Task: estimate the DFT-r2SCAN result for CaAgF4 (I4/mcm).
Answer: band gap pressure coefficient 5.2 meV/GPa, calculated change in band gap per unit volumetric strain -0.42 eV, calculated derivative of the smallest direct gap with respect to ln V -0.39 eV, d ln M/d ln V 0.06 and bulk modulus (K) 80.5 GPa